{"compound": "L12 CrPt3", "method": "rVV10", "DOS within ~0.2 eV of EF [states/eV per atom]": 1.287, "average Fermi velocity [10⁵ m/s]": 2.736, "spin polarisation near the Fermi level [%]": 55.97, "maximum local spin moment [μ_B]": 2.772, "experimental value": "ordered moment 2.22 μB (for Cr, 300 K, ordered alloy)"}